When Zr0.65Au0.13Ni0.12Si0.1 metallic glass is calculated with r2SCAN (remark: a learned potential made the glass), the vibrational contribution to the entropy at room temperature is 4.46 k_B per atom and the ZPE is 27.9 meV per atom.

When amorphous silicon lanthanum oxynitride (La/(Si+La) = 0.22, N/(N+O) = 0.16) is calculated with r2SCAN+rVV10 (remark: a learned potential made the glass), the vibrational contribution to the entropy at room temperature is 1.90 k_B per atom and the ZPE is 95.0 meV per atom.

We ran r2SCAN+rVV10 on amorphous silicon aluminum oxynitride (Al/(Si+Al) = 0.18, N/(N+O) = 0.68) (remark: a learned potential made the glass) and found that its vibrational contribution to the entropy at room temperature is 1.31 k_B per atom and its ZPE is 107 meV per atom.

We ran r2SCAN+rVV10 on amorphous Si11Se89 (remark: a learned potential made the glass) and found that its vibrational contribution to the entropy at room temperature is 5.00 k_B per atom and its ZPE is 29.2 meV per atom.

We ran r2SCAN+rVV10 on a-Zr0.58Hf0.42Ox (remark: a learned potential made the glass) and found that its vibrational contribution to the entropy at room temperature is 2.35 k_B per atom and its ZPE is 67.7 meV per atom.

When amorphous silicon yttrium oxynitride (Y/(Si+Y) = 0.37, N/(N+O) = 0.32) is calculated with r2SCAN+rVV10 (remark: a learned potential made the glass), the vibrational contribution to the entropy at room temperature is 1.86 k_B per atom and the ZPE is 91.1 meV per atom.

We ran r2SCAN+rVV10 on a-Al0.79P0.21O1.71 (remark: a learned potential made the glass) and found that its vibrational contribution to the entropy at room temperature is 1.64 k_B per atom and its ZPE is 96.4 meV per atom.

We ran r2SCAN+rVV10 on a-Ge0.12Si0.15Te0.38Se0.35 (remark: a learned potential made the glass) and found that its vibrational contribution to the entropy at room temperature is 5.03 k_B per atom and its ZPE is 29.1 meV per atom.

We ran r2SCAN+rVV10 on a-Sb0.05Te0.47S0.48 (remark: a learned potential made the glass) and found that its vibrational contribution to the entropy at room temperature is 5.06 k_B per atom and its ZPE is 27.7 meV per atom.

We ran r2SCAN+rVV10 on a-Zn0.66Ga0.17Ge0.17O1.255 (remark: a learned potential made the glass) and found that its vibrational contribution to the entropy at room temperature is 2.62 k_B per atom and its ZPE is 64.6 meV per atom.

We ran r2SCAN+rVV10 on a-Zr0.66Si0.15Al0.1Ti0.09O1.95 (remark: a learned potential made the glass) and found that its vibrational contribution to the entropy at room temperature is 2.08 k_B per atom and its ZPE is 76.5 meV per atom.

We ran r2SCAN+rVV10 on amorphous Ta61Ti26La13 oxide (remark: a learned potential made the glass) and found that its vibrational contribution to the entropy at room temperature is 2.44 k_B per atom and its ZPE is 70.7 meV per atom.

When amorphous Hf55Al45 oxide is calculated with r2SCAN+rVV10 (remark: a learned potential made the glass), the vibrational contribution to the entropy at room temperature is 2.08 k_B per atom and the ZPE is 77.1 meV per atom.

When Co0.65Hf0.18Nb0.1Ta0.07 metallic glass is calculated with r2SCAN (remark: a learned potential made the glass), the vibrational contribution to the entropy at room temperature is 4.08 k_B per atom and the ZPE is 31.0 meV per atom.

When a-Hf0.4Y0.28Ta0.27La0.05O1.97 is calculated with r2SCAN+rVV10 (remark: a learned potential made the glass), the vibrational contribution to the entropy at room temperature is 2.51 k_B per atom and the ZPE is 66.2 meV per atom.

When amorphous Zr38Nb33Hf29 oxide is calculated with r2SCAN+rVV10 (remark: a learned potential made the glass), the vibrational contribution to the entropy at room temperature is 2.31 k_B per atom and the ZPE is 69.7 meV per atom.

We ran r2SCAN+rVV10 on a-Ge0.13Sb0.35Te0.25Se0.27 (remark: a learned potential made the glass) and found that its vibrational contribution to the entropy at room temperature is 5.58 k_B per atom and its ZPE is 20.5 meV per atom.

When a-Ge0.12Si0.15Se0.73 is calculated with r2SCAN+rVV10 (remark: a learned potential made the glass), the vibrational contribution to the entropy at room temperature is 4.57 k_B per atom and the ZPE is 33.2 meV per atom.

We ran r2SCAN+rVV10 on amorphous silicon yttrium oxynitride (Y/(Si+Y) = 0.29, N/(N+O) = 0.39) (remark: a learned potential made the glass) and found that its vibrational contribution to the entropy at room temperature is 1.76 k_B per atom and its ZPE is 95.1 meV per atom.

We ran r2SCAN+rVV10 on a-Al0.45Ti0.3Hf0.25O1.775 (remark: a learned potential made the glass) and found that its vibrational contribution to the entropy at room temperature is 1.95 k_B per atom and its ZPE is 79.9 meV per atom.

When amorphous Ta51Ti28Al16Nb5 oxide is calculated with r2SCAN+rVV10 (remark: a learned potential made the glass), the vibrational contribution to the entropy at room temperature is 2.23 k_B per atom and the ZPE is 75.3 meV per atom.

We ran r2SCAN+rVV10 on amorphous silicon zirconium oxynitride (Zr/(Si+Zr) = 0.25, N/(N+O) = 0.4) (remark: a learned potential made the glass) and found that its vibrational contribution to the entropy at room temperature is 1.66 k_B per atom and its ZPE is 98.1 meV per atom.

When amorphous Hf58Si27Al15 oxide is calculated with r2SCAN+rVV10 (remark: a learned potential made the glass), the vibrational contribution to the entropy at room temperature is 2.14 k_B per atom and the ZPE is 80.8 meV per atom.

When Co0.42Fe0.23Si0.14B0.21 metallic glass is calculated with r2SCAN (remark: a learned potential made the glass), the vibrational contribution to the entropy at room temperature is 2.75 k_B per atom and the ZPE is 53.8 meV per atom.

We ran r2SCAN+rVV10 on a-As0.19Te0.13Se0.37S0.31 (remark: a learned potential made the glass) and found that its vibrational contribution to the entropy at room temperature is 4.87 k_B per atom and its ZPE is 29.3 meV per atom.

When a-Si0.95Zr0.05O2 is calculated with r2SCAN+rVV10 (remark: a learned potential made the glass), the vibrational contribution to the entropy at room temperature is 1.71 k_B per atom and the ZPE is 103 meV per atom.

We ran r2SCAN+rVV10 on a-Ta0.54Zr0.46O2.27 (remark: a learned potential made the glass) and found that its vibrational contribution to the entropy at room temperature is 2.33 k_B per atom and its ZPE is 70.6 meV per atom.

When amorphous Fe45B29W14Mn12 is calculated with r2SCAN (remark: a learned potential made the glass), the vibrational contribution to the entropy at room temperature is 2.90 k_B per atom and the ZPE is 52.9 meV per atom.

When amorphous Si50K29B21 oxide is calculated with r2SCAN+rVV10 (remark: a learned potential made the glass), the vibrational contribution to the entropy at room temperature is 2.20 k_B per atom and the ZPE is 96.4 meV per atom.

We ran r2SCAN+rVV10 on a-Zn0.52In0.29Si0.19O1.335 (remark: a learned potential made the glass) and found that its vibrational contribution to the entropy at room temperature is 2.55 k_B per atom and its ZPE is 69.2 meV per atom.

We ran r2SCAN+rVV10 on a-C-H (28 at.% H, balance C, 2.044 g/cc) (remark: a learned potential made the glass) and found that its vibrational contribution to the entropy at room temperature is 0.635 k_B per atom and its ZPE is 206 meV per atom.

When a-As0.05Te0.49Se0.46 is calculated with r2SCAN+rVV10 (remark: a learned potential made the glass), the vibrational contribution to the entropy at room temperature is 5.79 k_B per atom and the ZPE is 19.9 meV per atom.